- Al₈N₇As (space group Fmm2, No. 42): r²SCAN cell volume V (Z = 4) 739.4 Å³, volume per atom 11.55 Å³
- BaMg₃Rh (space group Pm3̄m, No. 221): r²SCAN cell volume V (5 atoms) 134.9 Å³, volume per atom 26.99 Å³